formula & space group & method & result \\
\hline
TiHfCN & I$\bar{4}$m2, tetragonal & WC & cell volume 174.3 Å³; number of atoms in the cell 16 \\
Ti$_3$TaAl$_2$C$_2$ & P3m1, trigonal & r²SCAN & volume of the unit cell 111.6 Å³; number of atoms in the cell 8 \\
MgAl$_2$P$_2$ & P6$_3$/mmc, hexagonal & AM05 & volume of the unit cell (10 atoms) 194.5 Å³ \\
Y$_2$Zr$_2$N$_3$ & R$\bar{3}$m, rhombohedral & r²SCAN & cell volume V (hexagonal axes) 321.9 Å³; number of formula units Z 3 \\
Y$_2$IrGe$_2$ & C2/m, monoclinic & r²SCAN & unit cell volume (Z = 4) 414.6 Å³ \\
Na4Au2PSb & Amm2 & PET-OMat-S (machine-learned potential) & conventional cell volume 389.6 Å³; number of formula units Z 2 \\
HoPt$_3$ & Pm$\bar{3}$m, cubic & r²SCAN & volume of the unit cell (4 atoms) 67.72 Å³; volume per atom 16.93 Å³ \\
Sc$_2$CoNi$_5$B$_4$ & Cmmm, orthorhombic & r²SCAN & volume of the conventional unit cell (Z = 2) 245.9 Å³ \\